Computed values

- Bi3InO7 in C222_1: r2SCAN meta-GGA percent change of axes for 1 percent of volume (a) 0.26, percent change of axes for 1 percent of volume (b) 0.39, percent change of axes for 1 percent of volume (c) 0.35
- ZnIn2Se2S2 in C2: r²SCAN+rVV10 percent change of axes for 1 percent of volume (a) 0.26, percent change of axes for 1 percent of volume (b) 0.36, percent change of axes for 1 percent of volume (c) 0.34
- BaZn2Si2O7 in Cmcm: r2SCAN meta-GGA percent change of axes for 1 percent of volume (a) 0.08, percent change of axes for 1 percent of volume (b) 0.82, percent change of axes for 1 percent of volume (c) 0.10
- Ta2V3Si in P6_3/mmc: r2SCAN meta-GGA percent change of axes for 1 percent of volume (a) 0.40, percent change of axes for 1 percent of volume (c) 0.20
- BaMnGe in P4/nmm: r2SCAN meta-GGA percent change of axes for 1 percent of volume (a) 0.16, percent change of axes for 1 percent of volume (c) 0.67
- Cs2LiAl3F12 in R-3m: r2SCAN meta-GGA percent change of axes for 1 percent of volume (a) 0.24, percent change of axes for 1 percent of volume (c) 0.52
- SbTe in P-3m1: r²SCAN+rVV10 percent change of axes for 1 percent of volume (a) 0.13, percent change of axes for 1 percent of volume (c) 0.73
- Ca3RuO6 in R-3: r2SCAN meta-GGA percent change of axes for 1 percent of volume (a) 0.28, percent change of axes for 1 percent of volume (c) 0.43
- ordered Sn0.75Ge0.25Te in R3m: r²SCAN+rVV10 percent change of axes for 1 percent of volume (a) 0.22, percent change of axes for 1 percent of volume (c) 0.56